Computed values

## HfZrO4 (hafnium zirconate) (#7), F–Sr complex (FO–SrHf), compositionally ordered alloy
PBE0 results
remark: the host may rearrange around F_O–Sr_Hf(+1)
binding energy for (F_O-Sr_Hf)^{+1} formed from F_O^{+1} + Sr_Hf^{0} (> 0 is attractive): 0.51 eV

## ferroelectric orthorhombic hafnium(IV) oxide, F–O complex (F_O–O_i)
r²SCAN results
remark: the host may rearrange around F_O–O_i(-3)
binding energy for (F_O-O_i)^{-3} formed from F_O^{-1} + O_i^{-2} (> 0 is attractive): 1.15 eV

## InGaZnO4 (indium gallium zinc oxide) (#10), Mg–W complex (MgZn–WIn), compositionally ordered alloy
HSE results
binding energy for Fermi energy at the conduction band edge (> 0 is attractive): 0.01 eV
binding energy for neutral pair from neutral constituents (> 0 is attractive): 0.01 eV

## zincblende SiGe (#216), P–vacancy complex (PSi–VGe), compositionally ordered alloy
r²SCAN results
remark: P_Si–v_Ge(0) can rearrange into a lower defect; P_Si(+1) can rearrange into a lower defect; v_Ge(-1) can rearrange into a lower defect
binding energy for (P_Si-V_Ge)^{0} formed from P_Si^{+1} + V_Ge^{-1} (> 0 is attractive): 1.17 eV